DFT results

La2AuAs (Cmcm) by r2SCAN+rVV10 -> Fermi-level DOS projected onto La 5d orbitals (per eV per La atom) 0.74, Fermi-level DOS projected onto La 4f orbitals (per eV per La atom) 0.074, Fermi-level DOS projected onto Au 5d orbitals (per eV per Au atom) 0.041, Fermi-level DOS projected onto As 4s orbitals (per eV per As atom) 0.008, Fermi-level DOS projected onto As 4p orbitals (per eV per As atom) 0.10